HSE06 gives K3TeO4F (P-43m) a cell volume V (Z = 1) of 185.9 Å³.
PBEsol predicts that Cu<sub>3</sub>LaAl<sub>2</sub>O<sub>6</sub> (C2/m) has a volume of the conventional unit cell of 289.6 Å³, a number of atoms in the cell of 24 and a volume per atom of 12.07 Å³.